Calculated properties

r²SCAN predicts that ruthenium-99 Mössbauer spectra of hexagonal Ta7Ru6B8 [P6/m] has an isomer shift against Ru metal (Ru) of -0.16 mm/s, a quadrupole coupling (Ru) of 0.62 mm/s, a field gradient Vzz (Ru) of 8.05 ×10²¹ V/m² and a field gradient's asymmetry (Ru) of 0.92.
r²SCAN gives monoclinic Y2C2F [C2/c] a colour CIELAB (L*) of 64, a colour CIELAB (a*) of -3, a colour CIELAB (b*) of 1 and a colour CIELAB (C*) of 4.
r²SCAN+U gives triclinic FeGeF6 [P-1] an energy above hull of 0.0 meV/atom and a density of 4.12 g/cm³.
r²SCAN+rVV10 predicts that Sr3InO [P63/mmc] has a unscreened plasma energy of free electrons of 2.10 eV, a least unscreened plasma energy over polarisations of 1.82 eV, a lowest plasmon of 0.94 eV, a width of clear window above plasmon of 0.00 eV, a sunlight absorbed by an opaque piece of 58 % and a daylight through a 10 nm film of 39 %.